Task: estimate the r2SCAN result for the (110) surface of L12 Fe3Pt in Pm-3m (ending in half a plane of Fe over FePt).
Answer: outer atoms move out from slab middle (Fe) -0.31 Å

Task: estimate the r2SCAN+rVV10 result for the ZrTe3(001)/KO(110) interface.
Answer: shortest distance across 3.43 Å and interface dipole 2.38 eV

Q: What does PBEsol give for Ba3Ta2TiO9 in P-3m1?
A: The density of states within about 0.4 eV of the Fermi level is 0.231 states/eV per atom.

Q: What does r2SCAN+rVV10 give for a-As33Se67 (at.%) (remark: a learned potential made the glass; this method failed its lab check; its conductivities tend to be low)?
A: The Allen-Feldman thermal conductivity (100 K) is 0.138 W/(m K), the Allen-Feldman thermal conductivity (150 K) is 0.147 W/(m K), the Allen-Feldman thermal conductivity (200 K) is 0.151 W/(m K), the Allen-Feldman thermal conductivity (250 K) is 0.153 W/(m K), the Allen-Feldman thermal conductivity (400 K) is 0.155 W/(m K) and the Allen-Feldman thermal conductivity (500 K) is 0.155 W/(m K).

Task: estimate the r2SCAN result for KErW2O8 in C2/c.
Answer: rms displacement at 298 K (W, a) 0.068 Å, rms displacement at 298 K (W, b) 0.065 Å, rms displacement at 298 K (W, c) 0.065 Å, rms displacement at 298 K (O, a) 0.094 Å, rms displacement at 298 K (O, b) 0.088 Å and rms displacement at 298 K (O, c) 0.089 Å

Task: estimate the SCAN+rVV10 result for NiSnCl6 in R-3.
Answer: largest spin moment on one atom 1.607 μB

Q: What does r2SCAN give for Y2CrPt3Si4 in P-4m2?
A: The states at Fermi level with spin-orbit coupling is 0.30 per eV per atom and the cohesive energy with spin-orbit coupling is 5.61 eV/atom.

Q: What does r2SCAN give for Cs2TlIBr2 in P-3m1?
A: The formation energy is -1.57 eV/atom.

Q: What does r2SCAN+rVV10 give for the Hf(10-11)/AlInP2(100) [zincblende (110)] interface (remark: this method failed a lab check: work of separation)?
A: The work of separation is 2.62 J/m².

Q: What does r2SCAN+U give for CaNiF5 in C2/c?
A: The energy above hull is 0.0 meV/atom and the density is 3.37 g/cm³.

Q: What does r2SCAN+rVV10 give for a-SiO2–Li2O–B2O3 (75.8 mol% SiO2, 15.5 mol% Li2O, 8.7 mol% B2O3) (remark: a learned potential made the glass)?
A: The mean Born charge (B) is 2.25 e, the mean Born charge (Li) is 1.05 e, the mean Born charge (O) is -1.61 e and the mean Born charge (Si) is 3.17 e.

Q: What does r2SCAN give for a-W55Mo40N5 (at.%) (remark: a learned potential made the glass; some cells are partly ordered; this method failed its lab check)?
A: The total thermal conductivity at 300 K is 6.21 W/(m K), the electronic thermal conductivity at 300 K is 5.60 W/(m K) and the vibrational thermal conductivity at 300 K is 0.60 W/(m K).

Q: What does r2SCAN + SOC give for Ag2PbGeS4 in Ama2 (remark: The undoped crystal's own electrons and holes change the coefficient by 10 μV/K or more up to 10¹⁸ per cm³ at 900 K, and the second set's often at heavier doping and lower temperature too. Those values hang on the gap, and on giving electrons and holes the same relaxation time. r2SCAN usually makes a gap too narrow)?
A: The undoped conductivity over relaxation time (a, 600 K) is 1.7e-05 ×10¹⁸ per Ω m s, the undoped conductivity over relaxation time (a, 900 K) is 0.0022 ×10¹⁸ per Ω m s, the undoped conductivity over relaxation time (b, 600 K) is 3e-05 ×10¹⁸ per Ω m s, the undoped conductivity over relaxation time (b, 900 K) is 0.0038 ×10¹⁸ per Ω m s, the undoped conductivity over relaxation time (c, 600 K) is 2.6e-05 ×10¹⁸ per Ω m s and the undoped conductivity over relaxation time (c, 900 K) is 0.0030 ×10¹⁸ per Ω m s.

Q: What does r2SCAN give for Ba3Mg8Ag3 in Immm?
A: The states at the Fermi level per eV per atom of its element (Ba 5d) is 0.92 and the states at the Fermi level per eV per atom of its element (Ag 4d) is 0.023.

Task: estimate the r2SCAN result for Sr3(SeO3)2I2 in C2.
Answer: volume 21.5 Å³/atom

Q: What does r2SCAN+rVV10 give for Ba(NH3)2Se2 in P-1?
A: The nearest neighbours (N–H) is 1.02 Å, the nearest neighbours (Se–Se) is 2.38 Å and the nearest neighbours (Ba–N) is 3.01 Å.